Formula, Space group, System, Method, Remark, Result
In2SiSeS2, P-1, -, HSE06 hybrid DFT, -, optical dielectric constant 8.30; real part of the refractive index 2.88; double refraction 0.374; sub-gap reflectivity R 0.235; electronic polarizability volume 26.2 Å³ per formula unit
Pd4CaSr2Sb3, P-4m2, -, r2SCAN meta-GGA, -, V/N 23.9 Å³ per atom
Bi2La4Te, I-42d, -, r2SCAN+rVV10, -, "abs. cross section per particle volume (small sphere in water, 400–700 nm) 14 μm²/μm³; abs. cross section per particle volume (small sphere in water, 700–1350 nm) 12 μm²/μm³"
orthorhombic Sb2Se3, Pnma, interstitial Sb, r2SCAN+rVV10 with HSE06 band edges, "further charges may be stable; The perfect crystal gains by a distortion that a defect or a carrier set off in another calculation, so it is probably unstable at 0 K, and these numbers are for the undistorted form", charge-state transition level (3+/+) referenced to the VBM 0.04 eV; charge-state transition level (3+/+) under the CBM 0.85 eV; charge-state transition level (+/0) referenced to the VBM 0.76 eV; charge-state transition level (+/0) under the CBM 0.13 eV
InHo3S6, Pnnm, -, HSE06 hybrid DFT, 4f levels left out, calculated E_g^dir 1.81 eV
Sn4Zn3PdBa2, P-4m2, -, r2SCAN meta-GGA, -, reflectance at 450 nm 53 %; reflectance at 550 nm 56 %; reflectance at 633 nm 51 %; reflectance at 650 nm 51 %
Mn5SrCl12, C2/m, -, r2SCAN+U+rVV10, -, "hole effective mass along the b axis 5.5 m_e; m*_h,a 5.5 m_e"
lithium rhodanide (LiSCN), Pnma, -, r2SCAN meta-GGA, -, absolute value of eQV_zz/h at the sulfur nucleus 35.8 MHz; position of the highest-frequency peak in the sulfur NQR spectrum 17.9 MHz
Bi3Sr4, I-43d, -, r2SCAN+rVV10, -, absolute value of eQV_zz/h at the bismuth nucleus 114 MHz; position of the highest-frequency peak in the bismuth NQR spectrum 19.0 MHz
MAX-phase V2GaC (0001) contact on tetragonal HgCdTe2 (100) [zincblende (110)], -, -, r2SCAN+rVV10 with HSE06 band edges, this method failed a lab check: a barrier's change between two metals on one substrate, n-type Schottky barrier height -0.543 eV; p-type Schottky barrier height 0.975 eV
K2Ni3S4, Fddd, "(001) surface, ending in K over 2 S", r2SCAN meta-GGA, -, tensile surface stress τ averaged over in-plane directions 0.2 N/m
Ga3Rb2CsF12, R-3m, -, r2SCAN shifted to the HSE06 gap, -, ordinary-ray index of refraction at a wavelength of 589 nm 1.44; refractive index at 589 nm for light polarized along c 1.46